formula, space group, method, result
lithium mercury gallium telluride (LiHg2GaTe4), I-42m, DFT (PBEsol), unit cell volume (Z = 2) 509.0 Å³
LiOH, P4/nmm, BEEF-vdW, unit cell volume 60.66 Å³; number of atoms in the cell 6
GeTa3Te6, Cmc21, DFT (PBE), unit cell volume 1161 Å³; number of atoms in the cell 40; volume per atom 29.02 Å³
magnesium titanium nitride (MgTi4N5), Immm, r2SCAN meta-GGA, unit cell volume 190.4 Å³; number of formula units Z 2
BaSrBi2O2Se3, Cm, DFT-LDA, unit cell volume 440.0 Å³; number of formula units Z 2
Hg6SeSTe4, C222, Stillinger-Weber (force field), unit cell volume (24 atoms) 748.3 Å³
SnSiO4, Cmmm, rigid-ion Morse (force field), unit cell volume (12 atoms) 121.0 Å³; volume per atom 10.08 Å³
CsAgLi2Sn2S4, Cm, PBE0, unit cell volume (20 atoms) 609.5 Å³; volume per atom 30.47 Å³
TaNbN, Cm, r2SCAN meta-GGA, unit cell volume 241.1 Å³; number of atoms in the cell 18
gallium aluminum nitride (GaAl2N3), P-3m1, r2SCAN meta-GGA, unit cell volume 51.70 Å³; number of atoms in the cell 6
RhCd3Cu4, I4/mmm, HSE06 hybrid DFT, unit cell volume 245.2 Å³; number of atoms in the cell 16
Sr2Mg2Au2Si3Ge, C2, PET-OMat-S (machine-learned potential), unit cell volume (20 atoms) 422.3 Å³
cobalt manganese germanide (Co2MnGe), Imm2, r2SCAN meta-GGA, unit cell volume (Z = 2) 97.44 Å³; volume per atom 12.18 Å³
lanthanum cobalt titanium oxide (La2CoTiO6), Fm-3m, SevenNet-0 (machine-learned potential), unit cell volume 493.9 Å³; number of atoms in the cell 40
silver tantalum niobium oxide (Ag2TaNbO6), R3, HSE06 hybrid DFT, unit cell volume (hexagonal axes) 366.3 Å³; number of atoms in the cell 30
cubic double perovskite Sr2ZnWO6, -, rev-vdW-DF2, unit cell volume (40 atoms) 509.7 Å³